Computed values

Q: What does DFT (r2SCAN) give for CaPd₃Bi (#74)?
A: The worst-axis ρ0λ is 31.6 ×10⁻¹⁶ Ω m².